DFT results

At the PBEsol level, ordered Al0.75Ga0.25N (P-43m) shows an isotropically averaged linear thermal expansion coefficient (TEC) at room temperature of 3.241 ppm/°C, a heat-capacity-weighted average of the mode Grüneisen parameters at room temperature of 0.784, a molar heat capacity at constant pressure and 300 K of 31.84 J/(mol K) and a S_298.15 of 23.68 J/(mol K).

At the r2SCAN level, MgZr2Zn2 intermetallic (P4/mbm) shows a distance to the convex hull of 27 meV per atom, a cohesive energy per atom of 3.44 eV/atom, a density of states at the Fermi level of 0.56 per eV per atom, an unrenormalised electronic heat capacity coefficient of 6.60 mJ/(mol K²) and a mass density of 5.84 g/cc.

At the PBEsol+DMFT level, ordered Fe3Al0.5Ga0.5Si2 (P6/mmm) shows a γel of 81.54 mJ/(mol K²).

At the PBEsol+DMFT level, Rh3NiAl4 intermetallic (P4/mmm) shows a γel of 9.560 mJ/(mol K²).

At the PET-OMAD-S (machine-learned potential) level, WMo2Cr intermetallic (P4/mmm) shows a S_298.15 of 115.40 J/(mol K).

At the PET-OMAD-S (machine-learned potential) level, ordered TiPtSn0.25Si0.75 (P-43m) shows an isotropically averaged linear thermal expansion coefficient (TEC) at room temperature of 6.834 ppm/°C, a heat-capacity-weighted average of the mode Grüneisen parameters at room temperature of 1.550, a molar heat capacity at constant pressure and 300 K of 68.34 J/(mol K) and a S_298.15 of 84.96 J/(mol K).

According to r2SCAN, Zr3Ni2RhGa3 intermetallic (P-62m) has a distance to the convex hull of 20 meV per atom, a cohesive energy per atom of 5.22 eV/atom, a density of states at the Fermi level of 0.47 per eV per atom, an unrenormalised electronic heat capacity coefficient of 10.08 mJ/(mol K²) and a mass density of 8.08 g/cc.

At the r2SCAN+rVV10 level, C16H4AgCl4N8 (I4_1/a) shows a distance to the convex hull of 403 meV per atom, a cohesive energy per atom of 5.25 eV/atom, a density of states at the Fermi level of 0.14 per eV per atom, an unrenormalised electronic heat capacity coefficient of 11.2 mJ/(mol K²) and a mass density of 2.07 g/cc.

According to r2SCAN+rVV10, NiZrSnSe3 (nickel zirconium tin selenide) (Cmcm) has a distance to the convex hull of 89 meV per atom, a cohesive energy per atom of 4.64 eV/atom, a density of states at the Fermi level of 0.11 per eV per atom, an unrenormalised electronic heat capacity coefficient of 1.56 mJ/(mol K²), a mass density of 6.35 g/cc and an energy of formation including the spin-orbit interaction of -0.890 eV/atom.

At the r2SCAN level, Mg2RhPt3Si4 (magnesium rhodium platinum silicide) (P-4m2) shows a distance to the convex hull of 86 meV per atom, a cohesive energy per atom of 5.17 eV/atom, a density of states at the Fermi level of 0.32 per eV per atom, an unrenormalised electronic heat capacity coefficient of 7.5 mJ/(mol K²), a mass density of 8.81 g/cc and an energy of formation including the spin-orbit interaction of -0.705 eV/atom.

According to PBEsol+DMFT, CaRu2SiP (Fmm2) has a γel of 7.350 mJ/(mol K²).

At the PBEsol+DMFT level, LaCoAs (lanthanum cobalt arsenide) (I4_1md) shows a γel of 12.993 mJ/(mol K²).